Calculations on Y2PdSi3 (P6/mmm) with DFT-r2SCAN yield a unit cell volume of 233.4 Å³ and a number of formula units Z of 2.
With EAM (force field), we obtain for Pt7Au (Fm-3m) a unit cell volume (32 atoms) of 489.1 Å³.
With EAM (force field), we obtain for Ni₅CuAu₃ (#44) a unit cell volume of 236.0 Å³ and a number of atoms in the cell of 18.
Calculations on BeCdSi₂P₄ (#40) with PET-OMat-S (machine-learned potential) yield a unit cell volume of 624.2 Å³ and a number of atoms in the cell of 32.